[PBE0] Mg2ZnTeO6 (P1): unit cell volume = 221.6 Å³, number of formula units Z = 2
[r2SCAN] hexagonal CaO (P6_3/mmc): unit-cell volume = 55.50 Å³, number of atoms in the cell = 4